Calculated properties

Within r2SCAN, ScGa₂ (#65) is found to have a cell volume V (Z = 4) of 211.9 Å³ and a volume per atom of 17.66 Å³. Within r2SCAN, InGaNSb (Pmm2) is found to have a unit cell volume of 84.12 Å³, a number of atoms in the cell of 4 and a volume per atom of 21.03 Å³.